First-principles data

formula	space group	case	method	remark	result	observed
Hf4Al2CN	#164	-	DFT (r2SCAN)	-	lightness (L*) 73; CIE a* 1; b* (CIELAB color) -3; chroma C* 3	-
Cd on H-terminated diamond(110)	-	-	r²SCAN with HSE06 band edges	this method failed its lab check	electron injection barrier 4.85 eV; hole injection barrier 0.45 eV	-
B1 NpSe	-	-	DFT-PBEsol	-	V/N 23 Å³/atom	-
BiPtCr2O8	#65	-	hybrid DFT (HSE06)	-	computed bandgap 0.2 eV	-
CdPoAt	#12	-	r²SCAN+rVV10	-	formation enthalpy -0.3 eV/atom	-
Ta3NbO5	#8	-	DFT (r2SCAN)	-	mean radius of the first coordination shell around the oxygen site 2.209 Å	-
BN	F-43m	-	PET-MAD, Reuss's bound at 300 K, on a structure that the potential relaxed and DFT didn't	-	compression modulus 349 GPa	bulk modulus = 370 GPa (cubic)
betaII-Li2ZnSiO4	-	-	DFT (r2SCAN)	signs depend on the cell's orientation	r33 Pockels coefficient -1.31 pm/V; r23 Pockels coefficient 0.82 pm/V; r13 Pockels coefficient 0.68 pm/V; r42 Pockels coefficient 0.51 pm/V; r51 Pockels coefficient 0.30 pm/V	-
GaAlSb2	#160	-	DFT (r2SCAN)	-	V/N 29 Å³/atom	-
Ti5Pd4In	#47	-	DFT (r2SCAN)	-	shear modulus of elasticity 55.1 GPa; Young's modulus 147 GPa; Poisson's ratio (μ) 0.33; density 8.01 g/cm^3; K 145 GPa; universal anisotropy index A^U 1.2	-
Pt2Te3(0001) [R-3m] grown on MgO(100) [Fm-3m]	-	-	r²SCAN+rVV10	this method failed a lab check: work of separation	work of interfacial separation 0.35 J m⁻²	-
Cs3Rb3MgF8	R-3m	-	DFT (r2SCAN)	-	distance between the nearest magnesium and fluorine atoms 2.06 Å; distance between the nearest rubidium and fluorine atoms 2.74 Å; distance between the nearest cesium and fluorine atoms 2.90 Å	-
NbVPt2	#123	-	MS-B86bl	-	formation enthalpy -0.7 eV/atom	-
Hf3TiO8	#2	vacant O site, lattice site 2i, frac. coords [0.43, 0.66, 0.92]	r²SCAN with HSE06 band edges	further charges may be stable	double donor level (2+/1+) above E_v 3.70 eV; double donor level (2+/1+) below E_c 0.89 eV; donor level (1+/0) above E_v 3.98 eV; donor level (1+/0) below E_c 0.61 eV	-
La4Bi2AsTe	#10	-	r²SCAN+rVV10	-	density of states at the Fermi level with spin-orbit coupling 0.31 per eV per atom	-
Rb4Au7Sn2	R-3m	-	DFT (r2SCAN)	-	magnetic moment 0.0 μB per atom	-
YSAG (Y3Sc2Al3O12)	-	-	DFT (r2SCAN)	-	electron Fröhlich parameter α_e 2.78; electron polaron binding energy E_p 210 meV; polaronic electron mass 1.7 m₀; Frohlich coupling strength for holes 4.30; polaron binding energy E_p (holes) 333 meV; m* (hole polaron) 7.0 m₀	-
N	Immm	at 4.5 GPa	HSE06+D3	-	maximum first-shell bond length around nitrogen 1.101 Å; dilatation ΔV/V -31.51 %	-
WMn4Al3	#123	-	DFT (r2SCAN)	-	C11 290 GPa; C12 101 GPa; C13 95.1 GPa; C33 186 GPa; C44 123 GPa; C66 137 GPa	-
CrPt2Al4	C2/m	Si substituting for Al (11-fold site), 1 in 24	HSE12	doubtful	net spin magnetisation per cell 0.084 μB	-
SrAg2Ge2	I4/mmm	-	DFT (r2SCAN)	-	λ_dip (reflectance) 630 nm; dip reflectivity R_dip 33 %	-
TaNb2W3	#123	-	vdW-DF2	-	formation enthalpy -0.1 eV/atom	-
Y2RhBi	#11	-	r²SCAN+rVV10	-	C44 46.9 GPa; C55 32.9 GPa; C66 51.2 GPa; C15 -11.8 GPa; C25 0.6 GPa; C35 11.7 GPa	-
CrMnNi14	P4/mmm	-	r²SCAN+SOC	-	magnetic polarization J (spin only) 1.08 T	-